Computed values

crystal & symmetry & case & theory & remark & result \\
\hline
triclinic Rh(SO$_4$)F & P$\bar{1}$ & - & r2SCAN & - & frequency of the strongest IR mode 1051 cm⁻¹; I$_{IR}$ of the strongest band 1710 km/mol; summed IR intensity ΣI_IR 6007 km/mol; highest polar LO phonon frequency 1171 cm⁻¹ \\
C18H20CuN4O6 & P-1 & - & HSE06 & - & calculated direct gap E$_g$^dir 3.84 eV \\
BaCa(SeO4)2 & R-3 & - & r2SCAN & - & hull distance 36 meV per atom; E$_{coh}$ 4.47 eV atom⁻¹; mass density 4.26 g/cm3 \\
R$\bar{3}$m Ba$_3$P$_2$O$_8$(0001)/P4$_1$2$_1$2 SiO$_2$(101) junction & - & - & r²SCAN+rVV10 with HSE06 band edges & - & valence band offset ΔE$_v$ (positive if lower in SiO$_2$) 3.54 eV; conduction band offset ΔE$_c$ (positive if lower in SiO$_2$) 3.04 eV \\
antiperovskite Ca$_3$BiN & - & temperature: 600, bands: hse06, carriers: electrons, doping: 19 & AMSET without the carriers' screening of phonons (r²SCAN's bands fitted to HSE06's, with spin-orbit coupling) & - & S (AMSET, n$_e$ = 10¹⁹ cm⁻³, T = 600 K) -293 μV/K; n-type PF_max at 600 K calculated with AMSET 9.6 μW/(cm K²); AMSET-calculated best-axis power factor (PF) at 600 K, maximized over electron concentration 9.6 μW/(cm K²); ratio of the maximum n-type power factor along the best axis to the worst-axis power factor at the same carrier concentration (AMSET, 600 K) 1.0; zT_max (n-type, 600 K, assumed κ$_{lat}$) 0.35 \\
orthorhombic Ca$_7$Cu$_{17}$O$_{24}$ & Pmm2 & - & r²SCAN+U & not an altermagnet & current spin polarization along the optimal direction 0.00 %; maximum altermagnetic spin splitting 0.00 eV; average altermagnetic spin splitting 0.000 eV \\
monoclinic Na$_3$LiNiTeO$_6$ & C2 & - & r²SCAN+U & - & minimum tellurium–oxygen bond distance d$_{min}$ 1.95 angstrom; minimum lithium–oxygen bond distance d$_{min}$ 1.98 angstrom; minimum nickel–oxygen bond distance d$_{min}$ 2.10 angstrom; minimum sodium–oxygen bond distance d$_{min}$ 2.22 angstrom \\
tetragonal SrAgO$_2$ & P4/mmm & [001] axis strained by +1.6%, remaining dimensions unchanged & LDA & without LO-TO splitting & highest Γ-point phonon frequency 596 cm⁻¹ \\
orthorhombic Cu$_2$FeGeS$_4$ & Pmn2$_1$ & - & HSE06 & - & calculated VBM–CBM gap 2.08 eV \\
4H-SiC covered by a-Hf$_{0.7}$Si$_{0.3}$O$_{1.71}$N$_{0.19}$ & - & - & r²SCAN with hybrid band edges & a learned potential made the glass & valence band offset (VBO, barrier for holes from 4H-SiC into Hf$_{0.7}$Si$_{0.3}$O$_{1.71}$N$_{0.19}$) 1.775 eV \\
ScNiPb & P-62m & - & r2SCAN & - & electric field gradient V$_{zz}$ at Sc -1.25 ×10²¹ V/m²; asymmetry parameter of the electric field gradient at Sc 0.17; unsigned quadrupole coupling constant (QCC) of Sc 6.66 MHz; highest ν$_{NQR}$(Sc) 1.42 MHz; electric field gradient V$_{zz}$ at Pb -21.6 ×10²¹ V/m²; asymmetry parameter of the electric field gradient at Pb 0.98 \\
In3SnBi2 & C2/c & - & r²SCAN+rVV10 & - & ρλ along the worst axis 20.2 ×10⁻¹⁶ Ω m² \\